compound, symmetry, functional, remark, result
CH5PO, C2/m, HSE06+D3, -, unit cell volume (32 atoms) 321.3 Å³
SrAu2Ga2, P4/nmm, r2SCAN+SOC, -, unit cell volume (10 atoms) 212.0 Å³
Cu3PtGa4, P4/mmm, PET-OMat-S (machine-learned potential), -, unit cell volume 114.8 Å³; number of formula units Z 1; volume per atom 14.35 Å³
Zn2SnS4, I-42m, HSE, -, unit cell volume (Z = 2) 321.9 Å³
Ni4Zn3B2, C2/m, r²SCAN, -, unit cell volume (36 atoms) 375.8 Å³
Na3(CO3)Cl, R-3c, r²SCAN, -, unit cell volume (hexagonal axes) 679.2 Å³; number of atoms in the cell 48; volume per atom 14.15 Å³
MgAlSbTe, Pca2_1, r2SCAN+rVV10, -, unit cell volume (16 atoms) 499.8 Å³
GdPdAl, P-62m, r²SCAN, -, unit cell volume 181.5 Å³; number of atoms in the cell 9
VTaNb2N4, P3m1, PET-MAD-S 1.6 (machine-learned potential), -, unit cell volume (8 atoms) 82.67 Å³
Li3CrMo2O6, C2/m, SOGGA11, not the ground state; doubtful, unit cell volume (Z = 2) 204.5 Å³; volume per atom 8.521 Å³
AlAs, Pa-3, MACE-MPA-0 (machine-learned potential), -, unit cell volume 349.1 Å³; number of atoms in the cell 16
Sc2Ti3C2N3, I4/mmm, r²SCAN, -, unit cell volume (Z = 2) 209.6 Å³
Y3Pt2Ag3, P-62m, r²SCAN, -, unit cell volume (8 atoms) 174.7 Å³
LiSr4Mg, I422, GGA-PBEsol, -, unit cell volume 511.2 Å³; number of atoms in the cell 12
HOF, P212121, optB88-vdW, -, unit cell volume 104.9 Å³; number of formula units Z 4; volume per atom 8.744 Å³
In3GaTe4, Pm, r2SCAN+D3(BJ), -, unit cell volume (8 atoms) 275.8 Å³
BaCd2, P6/mmm, optB88-vdW, -, unit cell volume (Z = 1) 96.76 Å³
delta-GaSe, P6_3mc, r2SCAN+rVV10, -, unit cell volume (16 atoms) 392.8 Å³
MgZrIrIn, F-43m, LAK, -, unit cell volume 296.8 Å³; number of formula units Z 4; volume per atom 18.55 Å³
Pb3Zn2Te5, I-4m2, PET-OMat-S (machine-learned potential), -, unit cell volume (Z = 2) 800.9 Å³
CsAgMoS4, P4/n, r2SCAN+rVV10, -, unit cell volume (Z = 2) 384.6 Å³
rock-salt TaC, Fm-3m, r²SCAN, -, unit cell volume (Z = 4) 89.19 Å³
C24H24N10O2Pd, P-1, r2SCAN+rVV10, -, unit cell volume (61 atoms) 568.5 Å³
IrNiGe2Si2, R-3m, MACE-MPA-0 (machine-learned potential), -, unit cell volume (hexagonal axes) 280.5 Å³; number of formula units Z 3